Task: estimate the r2SCAN, harmonic result for In2SnO5 in I41/amd, #141.
Answer: lowest zone-centre optical mode frequency calculated with r2SCAN (negative if imaginary) 59 cm⁻¹, highest Γ-point phonon frequency without LO-TO splitting (r2SCAN) 808 cm⁻¹, r2SCAN frequency of the softest cell-doubling mode (imaginary shown as negative) 35 cm⁻¹, largest-magnitude imaginary frequency in the r2SCAN phonon spectrum (shown as negative, 0 if none) 0 cm⁻¹, highest r2SCAN phonon frequency 815 cm⁻¹ and r²SCAN mean phonon frequency 328 cm⁻¹

Q: What does r2SCAN, harmonic give for TaVB3 in Cmcm, #63?
A: The lowest zone-centre optical mode frequency calculated with r2SCAN (negative if imaginary) is 143 cm⁻¹, the highest Γ-point phonon frequency without LO-TO splitting (r2SCAN) is 937 cm⁻¹, the r2SCAN frequency of the softest cell-doubling mode (imaginary shown as negative) is 68 cm⁻¹, the largest-magnitude imaginary frequency in the r2SCAN phonon spectrum (shown as negative, 0 if none) is 0 cm⁻¹, the highest r2SCAN phonon frequency is 937 cm⁻¹ and the r²SCAN mean phonon frequency is 463 cm⁻¹.

Task: estimate the r2SCAN, harmonic result for monoclinic SrNb2O6.
Answer: lowest zone-centre optical mode frequency calculated with r2SCAN (negative if imaginary) 81 cm⁻¹, highest Γ-point phonon frequency without LO-TO splitting (r2SCAN) 889 cm⁻¹, r2SCAN frequency of the softest cell-doubling mode (imaginary shown as negative) 50 cm⁻¹, largest-magnitude imaginary frequency in the r2SCAN phonon spectrum (shown as negative, 0 if none) 0 cm⁻¹, highest r2SCAN phonon frequency 889 cm⁻¹ and r²SCAN mean phonon frequency 358 cm⁻¹

Task: estimate the r2SCAN, harmonic result for Os11IrSi12 in P3.
Answer: lowest zone-centre optical mode frequency calculated with r2SCAN (negative if imaginary) 51 cm⁻¹, highest Γ-point phonon frequency without LO-TO splitting (r2SCAN) 502 cm⁻¹, r2SCAN frequency of the softest cell-doubling mode (imaginary shown as negative) 20 cm⁻¹, largest-magnitude imaginary frequency in the r2SCAN phonon spectrum (shown as negative, 0 if none) 0 cm⁻¹, highest r2SCAN phonon frequency 508 cm⁻¹ and r²SCAN mean phonon frequency 248 cm⁻¹

Q: What does r2SCAN, harmonic give for Cu2BeGeSe4 in I-4, #82?
A: The lowest zone-centre optical mode frequency calculated with r2SCAN (negative if imaginary) is 69 cm⁻¹, the highest Γ-point phonon frequency without LO-TO splitting (r2SCAN) is 468 cm⁻¹, the r2SCAN frequency of the softest cell-doubling mode (imaginary shown as negative) is 59 cm⁻¹, the largest-magnitude imaginary frequency in the r2SCAN phonon spectrum (shown as negative, 0 if none) is 0 cm⁻¹, the highest r2SCAN phonon frequency is 485 cm⁻¹ and the r²SCAN mean phonon frequency is 192 cm⁻¹.

Q: What does r2SCAN+rVV10, harmonic give for Sc3MgAu4 in R-3m?
A: The lowest zone-centre optical mode frequency calculated with r2SCAN (negative if imaginary) is 46 cm⁻¹, the highest Γ-point phonon frequency without LO-TO splitting (r2SCAN) is 244 cm⁻¹, the r2SCAN frequency of the softest cell-doubling mode (imaginary shown as negative) is 30 cm⁻¹, the largest-magnitude imaginary frequency in the r2SCAN phonon spectrum (shown as negative, 0 if none) is 0 cm⁻¹, the highest r2SCAN phonon frequency is 267 cm⁻¹ and the r²SCAN mean phonon frequency is 131 cm⁻¹.

Q: What does r2SCAN, harmonic give for MnCoGa in I4mm, #107?
A: The lowest zone-centre optical mode frequency calculated with r2SCAN (negative if imaginary) is 199 cm⁻¹, the highest Γ-point phonon frequency without LO-TO splitting (r2SCAN) is 270 cm⁻¹, the r2SCAN frequency of the softest cell-doubling mode (imaginary shown as negative) is 104 cm⁻¹, the largest-magnitude imaginary frequency in the r2SCAN phonon spectrum (shown as negative, 0 if none) is 0 cm⁻¹, the highest r2SCAN phonon frequency is 294 cm⁻¹ and the r²SCAN mean phonon frequency is 191 cm⁻¹.

Q: What does r2SCAN, harmonic give for LaFe6Pt2InSb24 in R-3, #148 (element: In)?
A: The lowest zone-centre optical mode frequency calculated with r2SCAN (negative if imaginary) is 27 cm⁻¹, the highest Γ-point phonon frequency without LO-TO splitting (r2SCAN) is 288 cm⁻¹, the r2SCAN frequency of the softest cell-doubling mode (imaginary shown as negative) is 22 cm⁻¹, the largest-magnitude imaginary frequency in the r2SCAN phonon spectrum (shown as negative, 0 if none) is 0 cm⁻¹, the highest r2SCAN phonon frequency is 297 cm⁻¹ and the r²SCAN mean phonon frequency is 148 cm⁻¹.